PET-MAD-S 1.6 (machine-learned potential) run on zinc-blende ZnSe (space group F-43m) finished: unit cell volume = 181.8 Å³, number of atoms in the cell = 8
r2SCAN run on W3Cr (space group Immm) finished: cell volume V = 119.3 Å³, number of atoms in the cell = 8
PBE run on GeSiO4 (space group Cmmm) finished: unit-cell volume = 108.3 Å³, number of formula units Z = 2
r2SCAN run on Al3FeMn2 (space group P4/mmm) (remark: doubtful) finished: conventional cell volume = 77.89 Å³, number of formula units Z = 1
r²SCAN+rVV10 run on HgScCl3 (space group R-3) finished: conventional cell volume (hexagonal axes, Z = 6) = 916.2 Å³
rVV10 run on mercuric oxide (space group P3221) finished: unit cell volume = 102.4 Å³, number of formula units Z = 3
r2SCAN run on La6Zn3Al (space group P21/m) finished: unit cell volume = 568.0 Å³, number of formula units Z = 2
PBE run on In3SbPAs (space group P3m1) finished: conventional cell volume (6 atoms) = 184.4 Å³
MACE-MPA-0 (machine-learned potential) run on ordered LiMg0.75Hg0.25 (space group Im-3m) finished: unit-cell volume (16 atoms) = 308.2 Å³
LAK run on TiHfPb2O6 (space group P4mm) finished: volume of the conventional unit cell (10 atoms) = 138.6 Å³
r²SCAN+rVV10 run on Bi2O2SeCl (space group P4/nmm) finished: unit cell volume = 232.0 Å³, number of atoms in the cell = 12
r2SCAN run on Cs4TlAg3F12 (space group Im-3m) finished: conventional cell volume = 726.8 Å³, number of formula units Z = 2